r2SCAN+U+rVV10 run on trigonal TlGd2CuO4 (P-3m1, no. 164) finished: maximum local magnetic moment = 6.85 Bohr magnetons, saturation magnetic polarisation J_s = 0.00 T, E(lowest non-FM order) − E(FM) = -5 meV per magnetic atom
r²SCAN run on monoclinic Lu2Co2P2N (C2/m, no. 12) finished: maximum local magnetic moment = 1.04 Bohr magnetons, saturation magnetic polarisation J_s = 0.28 T, absolute DOS spin polarization at E_F = 44 %, E(lowest non-FM order) − E(FM) = 6 meV per magnetic atom
r2SCAN+rVV10 run on triclinic PtMo7Se16 (P1, no. 1) finished: maximum local magnetic moment = 0.35 Bohr magnetons, saturation magnetic polarisation J_s = 0.00 T, E(lowest non-FM order) − E(FM) = -13 meV per magnetic atom
r2SCAN+U run on spinel cadmium iron oxide finished: maximum local magnetic moment = 4.02 Bohr magnetons, saturation magnetic polarisation J_s = 0.00 T, E(lowest non-FM order) − E(FM) = -19 meV per magnetic atom
r2SCAN+U run on MoO(AsO4) (Pnma) finished: maximum local magnetic moment = 0.43 Bohr magnetons, saturation magnetic polarisation J_s = 0.00 T, E(lowest non-FM order) − E(FM) = -6 meV per magnetic atom
r2SCAN+U run on orthorhombic LaMnAlO4 (Pnma, no. 62) (remark: the magnetic order is undecided) finished: maximum local magnetic moment = 4.29 Bohr magnetons, saturation magnetic polarisation J_s = 0.00 T, E(lowest non-FM order) − E(FM) = 0.0 meV per magnetic atom
r2SCAN+U run on rhombohedral PbNi37O38 (R-3, no. 148) finished: maximum local magnetic moment = 1.66 Bohr magnetons, saturation magnetic polarisation J_s = 0.03 T, E(lowest non-FM order) − E(FM) = -100 meV per magnetic atom
r²SCAN run on normal spinel zinc iron oxide finished: maximum local magnetic moment = 3.90 Bohr magnetons, saturation magnetic polarisation J_s = 0.00 T, E(lowest non-FM order) − E(FM) = -35 meV per magnetic atom [measured: ordered moment 4 μB (for Fe, 4.2 K); ZnFe2O4 (spinel, Fd-3m): saturation magnetisation 0.088 T (film, nanostructure, sputtered, annealed 500 C in air, nanocrystalline, residual cation disorder, field in plane)]
r²SCAN run on monoclinic ordered Ba2Mg0.5Zn0.5IrO6 (P21/m, no. 11) finished: maximum local magnetic moment = 1.13 Bohr magnetons, saturation magnetic polarisation J_s = 0.00 T, E(lowest non-FM order) − E(FM) = -34 meV per magnetic atom
r²SCAN run on orthorhombic CuPt2O6 (Pnnm, no. 58) finished: maximum local magnetic moment = 0.92 Bohr magnetons, saturation magnetic polarisation J_s = 0.37 T, absolute DOS spin polarization at E_F = 84 %, E(lowest non-FM order) − E(FM) = 52 meV per magnetic atom
HSE run on tetragonal GeV2O6 (P42/mnm, no. 136) finished: maximum local magnetic moment = 0.80 Bohr magnetons, saturation magnetic polarisation J_s = 0.00 T, E(lowest non-FM order) − E(FM) = -9 meV per magnetic atom
vdW-DF3-opt2 run on trigonal NbTeSe (P3m1, no. 156) (remark: the magnetic order is undecided) finished: maximum local magnetic moment = 0.12 Bohr magnetons, saturation magnetic polarisation J_s = 0.03 T, absolute DOS spin polarization at E_F = 4 %, E(lowest non-FM order) − E(FM) = 1 meV per magnetic atom
r²SCAN run on monoclinic La3ScGe3 (Cc, no. 9) (remark: the magnetic order is undecided) finished: maximum local magnetic moment = 0.18 Bohr magnetons, saturation magnetic polarisation J_s = 0.03 T, absolute DOS spin polarization at E_F = 27 %
r²SCAN run on tetragonal ScFe4P2 (P42/mnm, no. 136) finished: maximum local magnetic moment = 2.61 Bohr magnetons, saturation magnetic polarisation J_s = 1.27 T, absolute DOS spin polarization at E_F = 44 %, E(lowest non-FM order) − E(FM) = 36 meV per magnetic atom
r2SCAN+rVV10 run on monoclinic RuC16S7F48 (Cm, no. 8) (remark: the magnetic order is undecided) finished: maximum local magnetic moment = 0.89 Bohr magnetons, saturation magnetic polarisation J_s = 0.02 T, E(lowest non-FM order) − E(FM) = 0.0 meV per magnetic atom
r2SCAN+U run on wurtzite cobaltous oxide (P63mc, no. 186) finished: maximum local magnetic moment = 2.46 Bohr magnetons, saturation magnetic polarisation J_s = 0.00 T, E(lowest non-FM order) − E(FM) = -56 meV per magnetic atom [measured: CoO (rock salt, Fm-3m): ordered moment 3.8 μB (for Co)]
HSEsol run on Ag3In4O8 (R-3m) finished: maximum local magnetic moment = 0.17 Bohr magnetons, saturation magnetic polarisation J_s = 0.05 T
r²SCAN run on Heusler Co2HfSn (Fm-3m, no. 225) finished: maximum local magnetic moment = 1.23 Bohr magnetons, saturation magnetic polarisation J_s = 0.39 T, absolute DOS spin polarization at E_F = 100 %, E(lowest non-FM order) − E(FM) = 126 meV per magnetic atom [measured: saturation moment per atom 0.393 μB (Heusler)]
r²SCAN run on Mn5Ga2Si (Cmcm) (remark: the magnetic order is undecided) finished: maximum local magnetic moment = 3.64 Bohr magnetons, saturation magnetic polarisation J_s = 0.00 T, absolute DOS spin polarization at E_F = 0.00 %, E(lowest non-FM order) − E(FM) = -3 meV per magnetic atom
r²SCAN run on tetragonal Mn3Pd (P4/mmm, no. 123) (remark: the magnetic order is undecided) finished: maximum local magnetic moment = 3.97 Bohr magnetons, saturation magnetic polarisation J_s = 0.30 T, absolute DOS spin polarization at E_F = 7 %, E(lowest non-FM order) − E(FM) = -243 meV per magnetic atom
r²SCAN run on monoclinic VPt2Al3 (C2/m, no. 12) (remark: the magnetic order is undecided) finished: maximum local magnetic moment = 2.21 Bohr magnetons, saturation magnetic polarisation J_s = 0.36 T, absolute DOS spin polarization at E_F = 35 %
r²SCAN run on tetragonal Fe2Ru3RhSn2 (I-42d, no. 122) finished: maximum local magnetic moment = 3.40 Bohr magnetons, saturation magnetic polarisation J_s = 0.90 T, absolute DOS spin polarization at E_F = 57 %, E(lowest non-FM order) − E(FM) = 201 meV per magnetic atom
r²SCAN run on orthorhombic Y4RuTe (Pnma, no. 62) (remark: the magnetic order is undecided) finished: maximum local magnetic moment = 0.07 Bohr magnetons, saturation magnetic polarisation J_s = 0.03 T, absolute DOS spin polarization at E_F = 7 %
r2SCAN+U run on tetragonal SrCa2CuFe2O7 (P4/mmm, no. 123) finished: maximum local magnetic moment = 3.74 Bohr magnetons, saturation magnetic polarisation J_s = 0.00 T, E(lowest non-FM order) − E(FM) = -328 meV per magnetic atom
r²SCAN run on tetragonal Ni4Pt (I4/m, no. 87) finished: maximum local magnetic moment = 0.86 Bohr magnetons, saturation magnetic polarisation J_s = 0.70 T, absolute DOS spin polarization at E_F = 74 %, E(lowest non-FM order) − E(FM) = 86 meV per magnetic atom
r2SCAN+U run on tetragonal NaCe2Cl6 (P42/m, no. 84) (remark: the magnetic order is undecided) finished: maximum local magnetic moment = 1.36 Bohr magnetons, saturation magnetic polarisation J_s = 0.16 T, E(lowest non-FM order) − E(FM) = 0.0 meV per magnetic atom
r²SCAN run on cubic Sc3ZrCo2Ga2 (Pn-3m, no. 224) finished: maximum local magnetic moment = 1.74 Bohr magnetons, saturation magnetic polarisation J_s = 0.18 T, absolute DOS spin polarization at E_F = 19 %, E(lowest non-FM order) − E(FM) = 32 meV per magnetic atom
r2SCAN+U run on triclinic Al2Ti3O5 (P-1, no. 2) (remark: the magnetic order is undecided) finished: maximum local magnetic moment = 1.12 Bohr magnetons, saturation magnetic polarisation J_s = 0.13 T, absolute DOS spin polarization at E_F = 9 %
r2SCAN+rVV10 run on monoclinic Mn2Sc2S5 (P2/c, no. 13) finished: maximum local magnetic moment = 3.84 Bohr magnetons, saturation magnetic polarisation J_s = 0.00 T, E(lowest non-FM order) − E(FM) = -422 meV per magnetic atom
r2SCAN+rVV10 run on tetragonal Sr2Eu2In2N (I41/amd, no. 141) (remark: the magnetic order is undecided) finished: maximum local magnetic moment = 6.64 Bohr magnetons, E(lowest non-FM order) − E(FM) = -3 meV per magnetic atom
HSE06+D3 run on orthorhombic CuMnRhO4 (Imma, no. 74) finished: maximum local magnetic moment = 2.75 Bohr magnetons, saturation magnetic polarisation J_s = 0.49 T, E(lowest non-FM order) − E(FM) = 1 meV per magnetic atom [measured: CuMnRhO4 (spinel, Fd-3m): saturation moment per atom 0.336 μB (4.2 K)]
r2SCAN+U run on tetragonal MoSbO4 (I41md, no. 109) finished: maximum local magnetic moment = 1.68 Bohr magnetons, saturation magnetic polarisation J_s = 0.00 T, E(lowest non-FM order) − E(FM) = -39 meV per magnetic atom